crystal, symmetry, case, method, result
rhombohedral Cr3 Pd1 Te8, "R3̄m, rhombohedral", -, r2SCAN+rVV10, net magnetization 0.7 μ_B/atom
monoclinic Fe1 K1 Na1 O3, "C2/c, monoclinic", -, r2SCAN+U, main component Vzz of the EFG tensor at K 2.62 ×10²¹ V/m²; (Vxx − Vyy)/Vzz at the K site 0.56; size of the K NMR quadrupolar coupling CQ 3.82 MHz; highest K NQR frequency 2.01 MHz; main component Vzz of the EFG tensor at Na 0.98 ×10²¹ V/m²; (Vxx − Vyy)/Vzz at the Na site 0.35
Sc2CoCuIn4, Amm2, -, r2SCAN, avg. Bader charge (Sc) 1.50 e; avg. Bader charge (Co) -0.85 e; avg. Bader charge (Cu) -0.83 e; avg. Bader charge (In) -0.33 e
Ba3MnSb2O9, P-3m1, -, r2SCAN+U, size of the Sb NMR quadrupolar coupling CQ 74.2 MHz; highest Sb NQR frequency 22.3 MHz
hexagonal Ga1 Pt1 Sr1, "P6₃/mmc, hexagonal", -, r2SCAN, volume-specific absorption cross-section σ_abs/V of a small sphere in H₂O (400–700 nm) 27 μm²/μm³; volume-specific absorption cross-section σ_abs/V of a small sphere in H₂O (700–1350 nm) 13 μm²/μm³
monoclinic O7 Sc1 Si2 Y1, "C2, monoclinic", -, "r2SCAN+U, at the ground state's structure", Ce(III) 5d level depth below EC (est.) 0.57 eV
cubic Cl2 Hg3 Se2, "I2₁3, cubic", -, r2SCAN and r2SCAN+rVV10, ε∞ 5.53; ionic permittivity 8.63; optical refractive index 2.35; Δn 0.000; reflectance in the transparent region below the gap 0.163; electronic polarizability αe 26.7 Å³ per formula unit
orthorhombic Ag2 Ge1 O3, "P2₁2₁2₁, orthorhombic", "vacant germanium site (Va_{Ge}), equilibrated with the crystal's decomposition phases", r2SCAN with HSE06 band edges, defect formation energy of the +1 charge state for EF at the valence band edge 2.99 eV; defect formation energy of the -1 charge state for EF at the valence band edge 4.10 eV; defect formation energy of the -2 charge state for EF at the valence band edge 5.85 eV; defect formation energy of the -3 charge state for EF at the valence band edge 6.72 eV
rhombohedral ordered Mg₀.₂₅Hg₀.₇₅Cl₂, "R3̄m, rhombohedral", -, r2SCAN+rVV10 shifted to the HSE06 gap, no(589 nm) 2.03; refractive index n in the crystallographic c direction at λ = 589 nm 1.96
ZrPdZn2, F-43m, -, r2SCAN, "ε″ (interband, 3 eV) 11; ε″ (interband, 5 eV) 15"
SrIn2S4, Fddd, "S on In's site, site 32h at 0.09 0 0.95", r2SCAN+rVV10 with HSE06 band edges, "zero-phonon transition energy for electron capture by the q = 0 defect 1.73 eV; E_rel (e⁻ capture at q = 0) 0.65 eV; mean phonon energy of the q → q − 1 electron-capture transition with q = 0 23 meV; lower limit on the Huang–Rhys factor for electron capture by a center of charge 0 27.7; classical electron capture barrier for charge state 0 0.46 eV; free-to-bound emission peak (radiative electron capture, initial q = 0) 1.09 eV"
orthorhombic Au1 Ba1 Mg2, "Cmcm, orthorhombic", -, r2SCAN, main component Vzz of the EFG tensor at Ba 6.62 ×10²¹ V/m²; (Vxx − Vyy)/Vzz at the Ba site 0.79; size of the Ba NMR quadrupolar coupling CQ 37.8 MHz; highest Ba NQR frequency 20.7 MHz; main component Vzz of the EFG tensor at Mg 1.23 ×10²¹ V/m²; (Vxx − Vyy)/Vzz at the Mg site 0.52